| Crystal | Space group | Case | Functional | Remark | Result |
|---|---|---|---|---|---|
| zinc sulfide (ZnS) | P3m1 | conduction-band electrons | r2SCAN with spin–orbit coupling | - | Seebeck coefficient at 600 K and a carrier concentration of 1e+18 cm⁻³ -380 uV/K; Seebeck coefficient at 600 K and a carrier concentration of 1e+19 cm⁻³ -192 uV/K; Seebeck coefficient at 600 K and a carrier concentration of 1e+20 cm⁻³ -58 uV/K |
| PbAgPr | P63mc | free holes | HSE | - | Seebeck coefficient at 600 K and a carrier concentration of 1e+18 cm⁻³ -25 uV/K; Seebeck coefficient at 600 K and a carrier concentration of 1e+19 cm⁻³ -25 uV/K; Seebeck coefficient at 600 K and a carrier concentration of 1e+20 cm⁻³ -20 uV/K; Seebeck coefficient at 600 K and a carrier concentration of 1e+21 cm⁻³ 19 uV/K |
| calcium orthovanadate (Ca3V2O8) | R-3m | free holes | HSE06 with spin–orbit coupling | - | Seebeck coefficient at 600 K and a carrier concentration of 1e+18 cm⁻³ 756 uV/K; Seebeck coefficient at 600 K and a carrier concentration of 1e+19 cm⁻³ 557 uV/K; Seebeck coefficient at 600 K and a carrier concentration of 1e+20 cm⁻³ 361 uV/K; Seebeck coefficient at 600 K and a carrier concentration of 1e+21 cm⁻³ 184 uV/K |
| Sc3AsTe3 | P21/m | free holes | r2SCAN with spin–orbit coupling | The undoped crystal's own electrons and holes change the coefficient by 10 μV/K or more up to 10²⁰ per cm³ at 300 K, up to 10²¹ at 600 K and up to 10²¹ at 900 K, and the second set's often at heavier doping and lower temperature too. Those values, of which some even have their sign reversed, hang on the overlap, and on giving electrons and holes the same relaxation time. r2SCAN can close a real gap | Seebeck coefficient at 600 K and a carrier concentration of 1e+18 cm⁻³ -16 uV/K; Seebeck coefficient at 600 K and a carrier concentration of 1e+19 cm⁻³ -15 uV/K; Seebeck coefficient at 600 K and a carrier concentration of 1e+20 cm⁻³ -9 uV/K; Seebeck coefficient at 600 K and a carrier concentration of 1e+21 cm⁻³ 16 uV/K |
| lithium peroxide (Li2O2) | Immm | conduction-band electrons | r2SCAN with spin–orbit coupling | - | Seebeck coefficient at 600 K and a carrier concentration of 1e+18 cm⁻³ -704 uV/K; Seebeck coefficient at 600 K and a carrier concentration of 1e+19 cm⁻³ -506 uV/K; Seebeck coefficient at 600 K and a carrier concentration of 1e+20 cm⁻³ -311 uV/K; Seebeck coefficient at 600 K and a carrier concentration of 1e+21 cm⁻³ -134 uV/K |
| SnICl | Pnma | holes | r2SCAN with spin–orbit coupling | - | Seebeck coefficient at 600 K and a carrier concentration of 1e+18 cm⁻³ 747 uV/K; Seebeck coefficient at 600 K and a carrier concentration of 1e+19 cm⁻³ 549 uV/K; Seebeck coefficient at 600 K and a carrier concentration of 1e+20 cm⁻³ 350 uV/K; Seebeck coefficient at 600 K and a carrier concentration of 1e+21 cm⁻³ 155 uV/K |
| La6Ge3S14 | P3 | electrons | r2SCAN with spin–orbit coupling | - | Seebeck coefficient at 600 K and a carrier concentration of 1e+18 cm⁻³ -634 uV/K; Seebeck coefficient at 600 K and a carrier concentration of 1e+19 cm⁻³ -436 uV/K; Seebeck coefficient at 600 K and a carrier concentration of 1e+20 cm⁻³ -243 uV/K; Seebeck coefficient at 600 K and a carrier concentration of 1e+21 cm⁻³ -85 uV/K |
| MgGe2Se3 | Immm | free holes | HSE06 with spin–orbit coupling | - | Seebeck coefficient at 600 K and a carrier concentration of 1e+18 cm⁻³ 473 uV/K; Seebeck coefficient at 600 K and a carrier concentration of 1e+19 cm⁻³ 279 uV/K; Seebeck coefficient at 600 K and a carrier concentration of 1e+20 cm⁻³ 121 uV/K; Seebeck coefficient at 600 K and a carrier concentration of 1e+21 cm⁻³ 70 uV/K |
| NbSiAs | P4/nmm | holes | r2SCAN with spin–orbit coupling | The undoped crystal's own electrons and holes change the coefficient by 10 μV/K or more up to 10²¹ per cm³ at 300 K, up to 10²¹ at 600 K and up to 10²¹ at 900 K, and the second set's often at heavier doping and lower temperature too. Those values, of which some even have their sign reversed, hang on the overlap, and on giving electrons and holes the same relaxation time. r2SCAN can close a real gap. HSE06 gives these bands no gap | Seebeck coefficient at 600 K and a carrier concentration of 1e+18 cm⁻³ -6 uV/K; Seebeck coefficient at 600 K and a carrier concentration of 1e+19 cm⁻³ -5 uV/K; Seebeck coefficient at 600 K and a carrier concentration of 1e+20 cm⁻³ -2 uV/K; Seebeck coefficient at 600 K and a carrier concentration of 1e+21 cm⁻³ 18 uV/K |
| B2 RuZr | - | free holes | r2SCAN with spin–orbit coupling | The undoped crystal's own electrons and holes change the coefficient by 10 μV/K or more up to 10²¹ per cm³ at 300 K, up to 10²¹ at 600 K and up to 10²¹ at 900 K, and the second set's often at heavier doping and lower temperature too. Those values hang on the overlap, and on giving electrons and holes the same relaxation time. HSE06 gives these bands no gap | Seebeck coefficient at 600 K and a carrier concentration of 1e+18 cm⁻³ 7 uV/K; Seebeck coefficient at 600 K and a carrier concentration of 1e+19 cm⁻³ 7 uV/K; Seebeck coefficient at 600 K and a carrier concentration of 1e+20 cm⁻³ 7 uV/K; Seebeck coefficient at 600 K and a carrier concentration of 1e+21 cm⁻³ 8 uV/K |
| PrNbO4 | C2/c | holes | HSE | - | Seebeck coefficient at 600 K and a carrier concentration of 1e+18 cm⁻³ 762 uV/K; Seebeck coefficient at 600 K and a carrier concentration of 1e+19 cm⁻³ 563 uV/K; Seebeck coefficient at 600 K and a carrier concentration of 1e+20 cm⁻³ 366 uV/K; Seebeck coefficient at 600 K and a carrier concentration of 1e+21 cm⁻³ 180 uV/K |
| Re2ZnSr4O12 | R-3m | free holes | r2SCAN with spin–orbit coupling | - | Seebeck coefficient at 600 K and a carrier concentration of 1e+18 cm⁻³ 816 uV/K; Seebeck coefficient at 600 K and a carrier concentration of 1e+19 cm⁻³ 617 uV/K; Seebeck coefficient at 600 K and a carrier concentration of 1e+20 cm⁻³ 419 uV/K; Seebeck coefficient at 600 K and a carrier concentration of 1e+21 cm⁻³ 218 uV/K |